First-principles data

TiWB2 (space group #26)
functional: r²SCAN
calculated band gap: 0.0 eV

half-Heusler TiIrAs (space group F-43m)
functional: HSE
calculated band gap: 1.6 eV